1. Nd₃WO₆(BO₃) in P6₃, #173, at 300 K: DFT-r2SCAN frequency below which heat is carried (50%) 47 cm-1, frequency below which heat is carried (90%) 130 cm-1
2. P42/mnm MgH2(101) on I-42d CuInSe2(110), fit 2: r2SCAN+rVV10 work of separation 0.702 J/m², shortest distance across 1.60 Å, interface dipole -0.782 eV